Simulation summary

We ran PBEsol on In1 Li1 Mg1 Ni1 in I-4m2, #119 and found that its unit cell volume (Z = 2) is 122.8 Å³.

When Mg1 S2 Yb1 in P4/mmm, #123 is calculated with r2SCAN, the cell volume V is 80.08 Å³ and the number of formula units Z is 1.